Computed values

At the DFT (r2SCAN) level, ScYAsSe (R3m, #160) shows a cell volume V (hexagonal axes, Z = 3) of 272.2 Å³.